Simulation summary

Task: estimate the r²SCAN result for cubic BaSrYSbO6 [F-43m].
Answer: density-of-states mass of conduction electrons 0.40 mₑ, conduction band effective density of states Nc at 300 K 6.3e+18 cm^-3, energy separation to the next conduction band 0.71 eV, effective mass (holes) 2.1 mₑ, mdh* 6.6 mₑ and VB effective density of states at 300 K 4.3e+20 cm^-3

Q: What does r²SCAN give for tetragonal MgIrNbO6 [P4_2nm]?
A: The density-of-states mass of conduction electrons is 10 mₑ, the conduction band effective density of states Nc at 300 K is 8.1e+20 cm^-3, the spacing of the two lowest conduction bands in the spin channel of the CBM is 0.00 eV, the effective mass (holes) is 6.1 mₑ, the mdh* is 9.9 mₑ and the VB effective density of states at 300 K is 7.9e+20 cm^-3.